Hf$_{4}$FeP (P4/mcc) was studied in DFT (r2SCAN), where its cell volume V (Z = 2) equals 216.6 Å³.

ScYO$_{3}$ (P2$_{1}$/m) was studied in B3LYP, where its unit-cell volume equals 146.9 Å³, its number of formula units Z equals 2 and its volume per atom equals 14.69 Å³.

Ba$_{2}$HfZrO$_{6}$ (P4/mmm) was studied in DFT-PBEsol, where its volume of the unit cell equals 145.4 Å³, its number of atoms in the cell equals 10 and its volume per atom equals 14.54 Å³.

ZrAs2 (Pnma) was studied in DFT (r2SCAN), where its volume of the conventional unit cell equals 230.5 Å³ and its number of atoms in the cell equals 12.

Within DFT (r2SCAN), Ti$_{4}$Nb$_{3}$MoFe$_{4}$ (P2/m) is found to have a cell volume (Z = 1) of 180.4 Å³.

Within DFT-PBEsol, Hf$_{2}$Ta$_{3}$Pt (R-3m) is found to have a cell volume V (hexagonal axes) of 337.0 Å³ and a number of atoms in the cell of 18.

Within r2SCAN+U, Cs2Mo3O10 (C2/c) is found to have a cell volume (60 atoms) of 1173 Å³.

Within hybrid DFT (HSE06), CaSnS$_{2}$ (P4/mmm) is found to have a unit cell volume (Z = 1) of 95.57 Å³.

Within r2SCAN+D4, antimony trioxide (Fd-3m) is found to have a volume of the unit cell (Z = 16) of 1363 Å³.

CuAlTe2 (I-42d) was studied in HSE06+D3, where its unit cell volume equals 420.6 Å³, its number of formula units Z equals 4 and its volume per atom equals 26.29 Å³.

BiTeO$_{4}$ (Cc) was studied in DFT (r2SCAN), where its volume of the unit cell (Z = 8) equals 673.4 Å³.

Within r2SCAN+rVV10, Ba2BeBi2 (Ibam) is found to have a volume of the unit cell of 709.0 Å³ and a number of atoms in the cell of 20.

Sr$_{4}$Cu$_{2}$Al$_{3}$ (C2/m) was studied in PET-OMat-S (machine-learned potential), where its unit cell volume equals 509.8 Å³ and its number of formula units Z equals 2.

Within PET-OMat-S (machine-learned potential), CaSn (Cmcm) is found to have a unit-cell volume of 246.4 Å³ and a number of atoms in the cell of 8.

Co$_{5}$Ge (P-3m1) was studied in hybrid DFT (HSE06), where its unit cell volume equals 72.24 Å³, its number of formula units Z equals 1 and its volume per atom equals 12.04 Å³.

WSe3 (P6/mmm) was studied in r2SCAN+D3(BJ), where its cell volume V equals 381.5 Å³ and its number of formula units Z equals 3.

Bi$_{3}$TiAl$_{2}$O$_{9}$ (P4/mmm) was studied in SevenNet-l3i5 (machine-learned potential), where its cell volume V equals 170.3 Å³, its number of formula units Z equals 1 and its volume per atom equals 11.36 Å³.

C$_{12}$H$_{12}$GdNaO$_{12}$ (C222$_{1}$) was studied in r2SCAN+rVV10, where its unit cell volume equals 1543 Å³ and its number of formula units Z equals 4.

Within DFT (r2SCAN), TaNi (P4/nmm) is found to have a unit cell volume (4 atoms) of 57.00 Å³.

MgHg$_{2}$Be$_{3}$S$_{6}$ (Cm) was studied in DFT-PBEsol, where its conventional cell volume (24 atoms) equals 445.9 Å³ and its volume per atom equals 18.58 Å³.

CsRbO (R3m) was studied in r2SCAN+rVV10, where its unit cell volume (hexagonal axes) equals 265.0 Å³, its number of atoms in the cell equals 9 and its volume per atom equals 29.44 Å³.

Within MS2, Ag$_{3}$PSe$_{4}$ (P-43m) is found to have a cell volume (8 atoms) of 199.5 Å³ and a volume per atom of 24.94 Å³.

In$_{3}$Al$_{2}$As$_{5}$ (R3m) was studied in PET-OMat-S (machine-learned potential), where its cell volume V (hexagonal axes) equals 812.4 Å³, its number of formula units Z equals 3 and its volume per atom equals 27.08 Å³.

Within DFT-PBEsol, ErAlH$_{6}$ (R-3m) is found to have a cell volume (hexagonal axes) of 191.5 Å³ and a number of atoms in the cell of 24.